Calculated properties

1. LiAg2NbS4 (P-42m): DFT (PBEsol) direction-averaged optical dielectric constant 4.479, static refractive index n(0) averaged over directions 2.116
2. NbIrPb (F-43m), on the lattice of NbIrSn: WC calculated band gap 0.74 eV
3. Y4PdPt2 (R-3m): r2SCAN meta-GGA elastic constant C11 127 GPa, elastic constant C12 75.4 GPa, elastic constant C13 73.6 GPa, elastic constant C33 123 GPa, elastic constant C44 37.4 GPa, elastic constant C14 6.1 GPa
4. Li4Mn9O20 (P-1): r2SCAN+U (remark: the magnetic order is undecided) site magnetic moment (max.) 2.69 Bohr magnetons, J_s 0.92 T, min(E_non-FM) − E_FM 0.0 meV per magnetic atom